Compound & Symmetry & Functional & Remark & Net moment per formula unit [μB] \\
\hline
FeLa$_2$MgO$_6$ & P2$_1$/c & r2SCAN+U & - & 0.00 \\
Hf$_2$S$_4$Te$_2$V & C2/m & BEEF-vdW & another spin order may be lower & 1.54 \\
BiPtRb & I4/mmm & r2SCAN+rVV10 & - & 0.00 \\
RbNiF6 & R-3m & r²SCAN & another spin order may be lower & 1.00 \\
Li$_5$O$_8$Rh$_3$ & R$\bar{3}$m & r²SCAN & - & 0.00 \\
Sn3F8 & P21/c & r2SCAN+rVV10 & - & 0.00 \\
Cu$_2$S$_2$V & C2/m & r2SCAN+rVV10 & - & 0.00 \\
Mg$_2$SSe & P$\bar{4}$m2 & HSEsol & - & 0.00 \\
CaNiO$_6$Sm$_2$ & P2$_1$/c & r²SCAN & 4f moments left out & 0.00 \\
As$_2$Cs$_2$GaLi & Ibam & HSE06+D3 & - & 0.00 \\
Li$_4$Np$_3$Se$_8$Y & R$\bar{3}$m & r²SCAN & - & 12.0 \\
Ti2NbZn & P4/mmm & r²SCAN & - & 0.00 \\